crystal	symmetry	theory	Tc with μ* = 0.10 [K]	Tc with μ* = 0.16 [K]
NbW5 intermetallic	#65	PBEsol+SOC	0.00	0.00
Sc2AsTe	#194	r²SCAN	0.00	0.00
CaPdIn2 intermetallic	#63	r²SCAN	0.11	0.00
titanium telluride TiTe4	#124	PBEsol+SOC	0.00	0.00
LaAg2Zn3	P6/mmm	r²SCAN	2.3	0.96
strontium platinum arsenide SrPtAs	#194	r²SCAN	5.2	3.1
ScZr2Ru4Ga	R-3m	r²SCAN	0.00	0.00
Ti2GeC MAX phase	-	r²SCAN	0.54	0.00
ScRhIrSi2	I-4m2	r²SCAN	0.35	0.00
Y3Ni6Al2	Im-3m	r²SCAN	0.00	0.00